1. Na2MgCrF7 (Imma): r2SCAN+U magnetic moment 0.27 μ_B/atom
2. CoF6Ga (R-3, #148): DFT (r2SCAN) magnetic moment 0.50 μ_B/atom
3. Na6MgAl4SnO12 (C2): DFT (r2SCAN) magnetic moment 0.00 μ_B/atom
4. CoO6Pt2 (10-10) (P-31m, #162), 13.2 Å thick: DFT-PBEsol magnetic moment 0.33 μ_B/atom
5. In8Nd4Ni7 (Cmmm, #65): DFT (r2SCAN) (remark: 4f moments left out) magnetic moment 0.00 μ_B/atom
6. Fe3N2 (I4/mmm), +1.5% uniaxial strain along [100]: DFT (r2SCAN) (remark: not the ground state) magnetic moment 0.00 μ_B/atom
7. CuInTe2 (Pna2_1, #33): r2SCAN+rVV10 magnetic moment 0.00 μ_B/atom
8. Fe2Ni (P-3m1, #164), -1% equibiaxial strain in (11-20): DFT (LDA) magnetic moment 1.59 μ_B/atom
9. Gd7O12 (R-3): DFT (r2SCAN) magnetic moment 2.42 μ_B/atom
10. HoNiAl (P-62m): DFT (r2SCAN) (remark: 4f moments left out) magnetic moment 0.00 μ_B/atom
11. Y3FeIn5 (P-62m): PBEsol+SOC (remark: not the ground state) magnetic moment 0.16 μ_B/atom
12. CaCe2Pb3Pt2Rh (Amm2, #38): DFT (r2SCAN) magnetic moment 0.00 μ_B/atom
13. Br4I2ReTl2 (C2/m, #12): r2SCAN+rVV10 magnetic moment 0.00 μ_B/atom
14. Pt2Rh3V4 (C2/m, #12): DFT (r2SCAN) magnetic moment 0.00 μ_B/atom
15. Al4GaGeMn2 (P-6m2, #187), 1:1 superlattice: DFT (r2SCAN) (remark: doubtful) magnetic moment 0.21 μ_B/atom
16. C8H16Cl2CuHg2N8 (P-1, #2): r2SCAN+rVV10 magnetic moment 0.03 μ_B/atom
17. BaFe2Se3 (Pnma, #62): hybrid DFT (HSE06) (remark: in its own antiferromagnetic order) magnetic moment 0.00 μ_B/atom
18. CoCuNSr2 (P4/mmm, #123): DFT (r2SCAN) magnetic moment 0.00 μ_B/atom
19. Ag12Cd5HfSe12Sn5TcTe12 (C2, #5): r2SCAN+rVV10 magnetic moment 0.00 μ_B/atom
20. F2O6S2Sn (P2_1/c, #14): r2SCAN+rVV10 magnetic moment 0.00 μ_B/atom
21. CdMg2Nd (Fm-3m, #225): PBEsol+SOC magnetic moment 0.90 μ_B/atom
22. Ca2La4N6Ni3 (I4mm, #107): DFT (r2SCAN) magnetic moment 0.00 μ_B/atom
23. Ca2AlWO6 (P21/c): r2SCAN+U magnetic moment 0.10 μ_B/atom
24. Fe3Ni4W (I4/mmm, #139), at 2 gigapascals: DFT-PBEsol magnetic moment 0.87 μ_B/atom
25. MnNb2S6Ta (P-3m1, #164): r2SCAN+rVV10 (remark: the magnetic order is undecided) magnetic moment 0.00 μ_B/atom
26. MgNi3F8 (R-3m), sheet, 2 layers: rev-vdW-DF2 magnetic moment 0.50 μ_B/atom
27. CaIn2NbTi2 (P4/mmm, #123): DFT (r2SCAN) magnetic moment 0.00 μ_B/atom
28. KMn(SeO4)2 (P-1): DFT (r2SCAN) magnetic moment 0.00 μ_B/atom
29. Mn2NiSn3 (Cmmm, #65): DFT (r2SCAN) magnetic moment 0.00 μ_B/atom
30. Ge7O16Zr (P2, #3): hybrid DFT (HSE06) magnetic moment 0.00 μ_B/atom
31. CdF4Na2 (Fd-3m, #227): r2SCAN+rVV10 magnetic moment 0.00 μ_B/atom
32. BeMn2O3 (Imm2, #44): PBEsol+SOC (remark: not the ground state) magnetic moment 1.67 μ_B/atom